When FeMnTiSi in F-43m is calculated with r2SCAN, the CIELAB lightness is 79, the CIELAB a* (+ red, − green) is 0.00, the CIELAB b* (+ yellow, − blue) is 0.00 and the CIELAB chroma C* is 1.

We ran r2SCAN on In2ZnAg6 in P42/mnm and found that its CIELAB lightness is 89, its CIELAB a* (+ red, − green) is 1, its CIELAB b* (+ yellow, − blue) is 6 and its CIELAB chroma C* is 6.

We ran r²SCAN+rVV10 on Sn2AuTe in R3m and found that its CIELAB lightness is 88, its CIELAB a* (+ red, − green) is -1, its CIELAB b* (+ yellow, − blue) is 4 and its CIELAB chroma C* is 4.

When MnCrAs2 in P-3m1 is calculated with r2SCAN, the CIELAB lightness is 73, the CIELAB a* (+ red, − green) is 1, the CIELAB b* (+ yellow, − blue) is 3 and the CIELAB chroma C* is 3.

We ran r2SCAN on Au2Cu8Pt in Immm and found that its CIELAB lightness is 83, its CIELAB a* (+ red, − green) is 1, its CIELAB b* (+ yellow, − blue) is 6 and its CIELAB chroma C* is 6.

We ran r2SCAN on ScY3 in Pmm2 and found that its CIELAB lightness is 78, its CIELAB a* (+ red, − green) is 2, its CIELAB b* (+ yellow, − blue) is -3 and its CIELAB chroma C* is 4.

We ran r2SCAN on ZnPt2Rh in P4/mmm and found that its CIELAB lightness is 87, its CIELAB a* (+ red, − green) is -1, its CIELAB b* (+ yellow, − blue) is 7 and its CIELAB chroma C* is 7.

When GaIrGe in F-43m is calculated with r2SCAN, the CIELAB lightness is 74, the CIELAB a* (+ red, − green) is 7, the CIELAB b* (+ yellow, − blue) is -7 and the CIELAB chroma C* is 10.

When In3GaBi in P21/m is calculated with r²SCAN+rVV10, the CIELAB lightness is 91, the CIELAB a* (+ red, − green) is 0.00, the CIELAB b* (+ yellow, − blue) is -1 and the CIELAB chroma C* is 1.

When YScMg2 in Fm-3m is calculated with r2SCAN, the CIELAB lightness is 77, the CIELAB a* (+ red, − green) is 5, the CIELAB b* (+ yellow, − blue) is -6 and the CIELAB chroma C* is 7.

We ran r2SCAN on GaAg3Ca4 in Pmm2 and found that its CIELAB lightness is 85, its CIELAB a* (+ red, − green) is -3, its CIELAB b* (+ yellow, − blue) is 5 and its CIELAB chroma C* is 6.

We ran r2SCAN on Pd2CaGe2 in I4/mmm and found that its CIELAB lightness is 78, its CIELAB a* (+ red, − green) is 1, its CIELAB b* (+ yellow, − blue) is 19 and its CIELAB chroma C* is 19.

We ran r2SCAN on AlNi6As in P4/mmm and found that its CIELAB lightness is 85, its CIELAB a* (+ red, − green) is -1, its CIELAB b* (+ yellow, − blue) is 7 and its CIELAB chroma C* is 7.

We ran r2SCAN on IrRh2Y5 in Pbam and found that its CIELAB lightness is 75, its CIELAB a* (+ red, − green) is 0.00, its CIELAB b* (+ yellow, − blue) is -3 and its CIELAB chroma C* is 3.

When Ti3Mn in Immm is calculated with r2SCAN, the CIELAB lightness is 80, the CIELAB a* (+ red, − green) is -1, the CIELAB b* (+ yellow, − blue) is -3 and the CIELAB chroma C* is 3.

We ran r2SCAN on Au2Cu5Pd4 in C2/m and found that its CIELAB lightness is 82, its CIELAB a* (+ red, − green) is 1, its CIELAB b* (+ yellow, − blue) is 5 and its CIELAB chroma C* is 5.

We ran r2SCAN on Al6Sc5Y in Immm and found that its CIELAB lightness is 82, its CIELAB a* (+ red, − green) is -1, its CIELAB b* (+ yellow, − blue) is 4 and its CIELAB chroma C* is 4.

When Heusler FeCo2Ge in Fm-3m is calculated with r2SCAN, the CIELAB lightness is 84, the CIELAB a* (+ red, − green) is -13, the CIELAB b* (+ yellow, − blue) is 15 and the CIELAB chroma C* is 20.

We ran r2SCAN on Ca3Sc2ZrAs6 in C2/m and found that its CIELAB lightness is 68, its CIELAB a* (+ red, − green) is -5, its CIELAB b* (+ yellow, − blue) is 13 and its CIELAB chroma C* is 14.

We ran r2SCAN on AlZn5Ag2 in Pbam and found that its CIELAB lightness is 94, its CIELAB a* (+ red, − green) is -1, its CIELAB b* (+ yellow, − blue) is 5 and its CIELAB chroma C* is 5.

When Pt12AgGa3 in P4/mmm is calculated with r2SCAN, the CIELAB lightness is 84, the CIELAB a* (+ red, − green) is -2, the CIELAB b* (+ yellow, − blue) is 3 and the CIELAB chroma C* is 4.

When Ag2MgBa in R3m is calculated with r2SCAN, the CIELAB lightness is 85, the CIELAB a* (+ red, − green) is 2, the CIELAB b* (+ yellow, − blue) is 4 and the CIELAB chroma C* is 4.

When BiSc4P3 in P63/mmc is calculated with r2SCAN, the CIELAB lightness is 71, the CIELAB a* (+ red, − green) is 0.00, the CIELAB b* (+ yellow, − blue) is 2 and the CIELAB chroma C* is 2.

We ran r2SCAN on ZrHfN in P3m1 and found that its CIELAB lightness is 74, its CIELAB a* (+ red, − green) is 0.00, its CIELAB b* (+ yellow, − blue) is 4 and its CIELAB chroma C* is 4.